RPBE gives the (111) face of FeCoAl2 (P4/mmm) an E_ad of Cl using RPBE of -1.007 eV.